Within HSE12s, Mg2V4CN in P-3m1 is found to have a near-Fermi-level density of states (DOS, window half-width ≈ 0.2 eV) of 0.421 states/eV per atom. Within OFR2, Zr2CO in R-3m ([0001] axis strained uniaxially by +0.5%) is found to have a calculated energy gap of 0.00 eV. F on O's site in cubic La2O3 in Ia-3 (in the growth that favours it most) was studied in r²SCAN with HSE06 band edges (remark: further charges may be stable), where its formation energy for E_F in the middle of the band gap equals -1.44 eV. YCuSc4S8 (yttrium copper scandium sulfide) in R3m was studied in r2SCAN, where its band gap pressure coefficient equals -7.2 meV/GPa, its calculated volume deformation potential of the band gap a_V equals 0.54 eV, its calculated dE_g^dir/d ln V equals 0.54 eV and its bulk modulus (K) equals 74.8 GPa. Within r²SCAN+rVV10, WMoSe4 (tungsten molybdenum selenide) in P-6m2 is found to have a phonon free energy at 50 K of 36 meV atom⁻¹, a phonon free energy at 100 K of 33 meV atom⁻¹, a phonon free energy at 200 K of 18 meV atom⁻¹, a phonon free energy at 298 K of -8 meV atom⁻¹, a phonon free energy at 600 K of -130 meV atom⁻¹ and a phonon free energy at 1000 K of -350 meV atom⁻¹. ilmenite-type ZnTiO3 in R-3 (at 600 K) was studied in r2SCAN, where its frequency below which phonons contribute 50% of κ_L equals 75 cm^-1 and its frequency below which phonons contribute 90% of κ_L equals 306 cm^-1. Within r2SCAN, LaYO2Te in I4mm is found to have a ⟨ε_∞⟩ of 6.298, a n_∞ (orientational average) of 2.510 and a refractive index difference n_e − n_o of -0.242. Holes in Ti3O3N2 in Cm was studied in r²SCAN+SOC, where its maximum power factor divided by relaxation time at 300 K equals 12 ×10¹⁰ W/(m K² s), its maximum power factor divided by relaxation time at 600 K equals 29 ×10¹⁰ W/(m K² s) and its maximum power factor divided by relaxation time at 900 K equals 40 ×10¹⁰ W/(m K² s).